Q: What does DFT-r2SCAN give for Hf1 S1 (space group Fm3̄m, No. 225)?
A: The total spin moment is 0.00 μB per formula unit.

Q: What does DFT-r2SCAN give for Sr2InTaO6 (space group R-3)?
A: The total spin moment is 0.00 μB per formula unit.

Task: estimate the HSEsol result for Pt1 S2 Se2 V1 (space group C2/m, No. 12) (remark: another spin order may be lower).
Answer: total spin moment 1.24 μB per formula unit

Task: estimate the DFT-r2SCAN result for Fe3 Pb1 Si2 (space group P6̄m2, No. 187) (remark: another spin order may be lower).
Answer: total spin moment 7.03 μB per formula unit

Q: What does DFT-r2SCAN give for C41 Si39 (space group Pm, No. 6)?
A: The total spin moment is 0.00 μB per formula unit.

Q: What does DFT-PBEsol give for B1 Co4 Y1 (space group P6/mmm, No. 191)?
A: The total spin moment is 3.49 μB per formula unit.

Q: What does DFT-r2SCAN give for Sr3LuScO6 (space group Cmcm)?
A: The total spin moment is 0.00 μB per formula unit.

Task: estimate the r²SCAN+rVV10 result for Al2 As2 Mg1 Se1 (space group Imm2, No. 44).
Answer: total spin moment 0.00 μB per formula unit

Task: estimate the r²SCAN+rVV10 result for PdSiSe (space group Pca21).
Answer: total spin moment 0.00 μB per formula unit

Task: estimate the DFT-r2SCAN result for Mg1 O5 Ru2 (space group C2/m, No. 12).
Answer: total spin moment 0.00 μB per formula unit

Q: What does DFT-r2SCAN give for Be3 Ni4 Zn1 (space group P4/mmm, No. 123)?
A: The total spin moment is 0.00 μB per formula unit.

Q: What does DFT-HSE06 give for O6 Sr1 W2 (space group Pnma, No. 62)?
A: The total spin moment is 1.00 μB per formula unit.

Q: What does DFT-HSE06 give for As1 Ge1 In1 O6 (space group P312, No. 149)?
A: The total spin moment is 0.00 μB per formula unit.

Q: What does DFT-PBEsol give for Cl1 Cu2 N1 (space group P6̄m2, No. 187) (remark: another spin order may be lower)?
A: The total spin moment is 0.57 μB per formula unit.

Q: What does r²SCAN+U give for Fe2 Mo1 O6 (space group Pm, No. 6)?
A: The total spin moment is 0.00 μB per formula unit.

Q: What does DFT-r2SCAN give for B4 Cr2 Ge1 V1 (space group Pmmm, No. 47)?
A: The total spin moment is 0.00 μB per formula unit.